| Formula | Space group | Case | Functional | Remark | Result |
|---|---|---|---|---|---|
| C2H5K2NO5S2 | P21/c | - | r2SCAN+rVV10 | - | Bader partial charge averaged over K sites 0.88 e; Bader partial charge averaged over C sites 1.02 e; Bader partial charge averaged over O sites -1.37 e; Bader partial charge averaged over N sites -1.15 e; Bader partial charge averaged over H sites 0.33 e; Bader partial charge averaged over S sites 1.27 e |
| TaCuK2Se4 | Fddd, No. 70 | - | r2SCAN+rVV10 | - | ratio of bulk modulus to shear modulus 2.27; longitudinal speed of sound 2.81 km s⁻¹; sound velocity vT (shear mode) 1.48 km s⁻¹; vm 1.66 km s⁻¹; T_Debye 162 K; lower limit of lattice thermal conductivity 0.34 W/m-K |
| (1 0 0) NbScSi surface | I4/mmm, No. 139 | film thickness 5.7 Å | HISS | - | calculated band-gap energy 0.00 eV |
| (1 0 0) In5AgSb surface | I4mm, No. 107 | film thickness 4.9 Å | LDA | doubtful | density of states within about 0.2 eV of the Fermi energy 0.359 states/eV per atom |
| AcCoSn2 | Cmcm | - | r2SCAN | - | first-neighbor distance r(Co–Sn) 2.54 Å; first-neighbor distance r(Ac–Sn) 3.50 Å |
| Ag6TeS2 | C2/c, No. 15 | - | r2SCAN | - | energy above hull (E_hull) 29 meV/atom; E_coh 2.91 eV/atom; mass density 7.08 g/cm³; heat of formation with spin-orbit effects included -0.085 eV/atom |
| Pt4Ir2W | C2/m, No. 12 | - | r2SCAN | - | tungsten 5d density of states at the Fermi energy per eV per tungsten atom 0.55; iridium 5d density of states at the Fermi energy per eV per iridium atom 0.80; platinum 5d density of states at the Fermi energy per eV per platinum atom 0.67 |
| (11-20) BiInAuNi3 surface | P3m1, No. 156 | film thickness 8.8 Å | AM05 | doubtful: it includes the strain energy of another functional's geometry | surface formation energy 1.08 J/m^2 |
| ordered Y3Sc0.5Ga0.5N4 | P2/m, No. 10 | neutral Y vacancy (site 3 of 4), supercell size: 32 atoms | r2SCAN | doubtful: the moment doesn't fit the electron count, so bands are partly filled on this k-mesh | net spin magnetization integrated over the cell 1.949 Bohr magnetons; max. atomic spin moment ms 0.396 Bohr magnetons |
| Sr2MgGa | P4/mmm | - | r2SCAN | - | calculated band-gap energy 0.00 eV |
| TiK2O3 | Cmcm, No. 63 | O 1s photoelectron line | HSE06 | - | EB referred to the valence-band maximum (VBM) 526.30 eV |
| CrBa2O5 | C2/m, No. 12 | - | r2SCAN | - | average Bader volume per Ba atom 25.8 Å^3; average Bader volume per Cr atom 7.3 Å^3; average Bader volume per O atom 17.3 Å^3 |
| SnLiP | P63mc, No. 186 | - | r2SCAN+rVV10 | - | B0 32 GPa |
| CoScSb | F-43m, No. 216 | - | r2SCAN | - | absorptive part of the interband relative permittivity at 0.5 eV 43; absorptive part of the interband relative permittivity at 0.75 eV 14; absorptive part of the interband relative permittivity at 1 eV 7.3; absorptive part of the interband relative permittivity at 1.25 eV 8.8; absorptive part of the interband relative permittivity at 1.5 eV 4.6; absorptive part of the interband relative permittivity at 2 eV 12 |
| Sc3IrO | Cmcm | - | r2SCAN | - | electric field gradient (EFG) Vzz at oxygen nuclei 1.72 ×10²¹ V/m²; asymmetry parameter of the electric field gradient at O 0.20; size of the O NMR quadrupolar coupling CQ 1.07 MHz; max. NQR freq. (O) 0.318 MHz |
| Zn(0001) on Ca-ended CaZrO3(010) (orthorhombic perovskite structure) | - | - | r2SCAN+rVV10 | this method failed a lab check: a work of adhesion's change between two substrates | work of separation 0.81 J/m^2; Wad (capped at 2γ_metal) 0.81 J/m^2 |
| Ta3Bi2Te5 | I-43m, No. 217 | - | r2SCAN+rVV10 | - | net magnetic moment μ 0.00 Bohr magnetons per atom |
| Tl3Pr5 | I4/mcm, No. 140 | - | r2SCAN | - | ħω_p 1.94 eV; vF,rms 2.60 ×10⁵ m/s; electrical resistivity times electron MFP 39.0 ×10⁻¹⁶ Ω m²; minimum unscreened plasma frequency 1.41 eV; largest principal value of ωp 2.69 eV; resistivity × MFP along the best axis 23.9 ×10⁻¹⁶ Ω m² |
| UPdNaSe3 | Cmcm, No. 63 | - | r2SCAN | - | ΔHf -1.22 eV/atom |
| 2H-SiC | - | shear strain of +3.6% between the [11-20] and [1-100] directions | r2SCAN | - | mean NN distance 1.871 Å; distance from silicon to the closest atom in its first coordination shell 1.871 Å; maximum first-shell Si–neighbour separation r_max 1.896 Å |
| InCa3N3 | P63/m, No. 176 | - | r2SCAN | - | elastic shear modulus 52.2 GPa; Young's modulus (Y) 129 GPa; Poisson's coefficient ν 0.23; mass density 3.82 g/cm³; bulk modulus under hydrostatic loading 80.2 GPa; A^U 0.02 |
| L12 AgPt3 | - | - | PBEsol | - | lowest optical phonon frequency at Γ (imaginary shown as negative) 125.1 cm^-1; electron-phonon coupling parameter 0.344; electronic MFP λe (T = 300 K) 11.69 nm |
| SnHf3O8 | P1, No. 1 | - | HSE06 | - | calculated band-gap energy 5.34 eV |
| (1 0 0) CuY2KS4 surface | Cmcm, No. 63 | CuY2KS4-terminated, with CuY2KS4 beneath, from the bulk band edges | r2SCAN | - | surface EA 3.25 eV |